Computed values

r2SCAN with HSE06's opening gives amorphous SiO2/predominantly crystalline HfO2 with an oxide layer of 50% magnesium and 50% yttrium (remark: a learned potential made the glass) a calculated slab gap of 4.979 eV.

r2SCAN+U, at the ground state's structure gives YP3O9 in Cc, #9 an estimated depth of Ce³⁺'s 5d level below the conduction band of 1.11 eV.

r²SCAN gives Rb2YPuO6 in Fm-3m a distance to the next valence band of its spin of 0.00 eV.

TASK predicts that ordered Cd0.75Zn0.25S0.75Te0.25 in R3m, #160 has a calculated smallest direct gap of 2.143 eV.

r2SCAN+rVV10 gives CuInCl4 in I-4, #82 a field gradient Vzz (Cu) of -0.95 ×10²¹ V/m², a field gradient's asymmetry (Cu) of 0.00, a quadrupole coupling size (Cu) of 5.07 MHz, a highest NQR line (Cu) of 2.53 MHz, a field gradient Vzz (In) of -0.67 ×10²¹ V/m² and a field gradient's asymmetry (In) of 0.00.

r²SCAN gives a FeCo4SiB2(102) slab in I4/mcm, #140 a work function of 4.78 eV.

r2SCAN+rVV10 gives Al4(P2S6)3 in C2 (remark: without LO-TO splitting) a highest zone-center phonon of 638 cm-1.

r²SCAN predicts that ScHf3 in P63/mmc, #194 has a magnetic moment of 0.00 μB/atom.

r2SCAN+U gives Ni2PdTiO6 in R3, #146 an elastic constant (C11) of 335 GPa, an elastic constant (C12) of 153 GPa, an elastic constant (C13) of 157 GPa, an elastic constant (C33) of 294 GPa, an elastic constant (C44) of 105 GPa and an elastic constant (C14) of -4.7 GPa.

PET-OMAD-S (machine-learned potential) predicts that Ti3Ta2NbC6 in P-3m1, #164 has a shear modulus (Hill average) of 159.7 GPa, a Young's modulus (Hill average) of 396.9 GPa, an elastic constant C11 of 464.4 GPa, an elastic constant C12 of 138.6 GPa, an elastic constant C13 of 170.8 GPa and an elastic constant C33 of 427.3 GPa.

r2SCAN+rVV10 predicts that CsLaBeSe3 in Cmcm has a formation energy of -1.65 eV/atom.

r2SCAN+rVV10 predicts that Cs5AsS4Cl2 in Amm2, #38 has a field gradient Vzz (As) of 1.09 ×10²¹ V/m², a field gradient's asymmetry (As) of 0.01, a quadrupole coupling size (As) of 8.16 MHz, a highest NQR line (As) of 4.08 MHz, a field gradient Vzz (Cl) of -1.38 ×10²¹ V/m² and a field gradient's asymmetry (Cl) of 0.27.

HSE06+D3(BJ) predicts that NbW3Se7Te in P3m1, #156 (under uniaxial strain of +3% in the [1-100] direction, other dimensions fixed) has a density of states within about 0.4 eV of the Fermi level of 0.197 states/eV per atom, an energy relative to the unstrained cell of 9.570 meV/atom and a uniaxial stress, positive in tension of 5.354 GPa.

HSE06 predicts that K2Pr4O2Cl9 in P21/m (remark: 4f levels left out) has a calculated least direct gap of 1.14 eV.

r²SCAN gives a LiBa3SbO6(01-12) slab in R-3c, #167 (remark: may be polar) a surface energy of 0.99 J/m2.

r²SCAN predicts that ZrPdSn in F-43m has a powder d of 127 pm/V, a largest d with pump and harmonic polarised alike of 173 pm/V, a refractive index of 4.281 and a Miller ratio of 0.024 pm/V.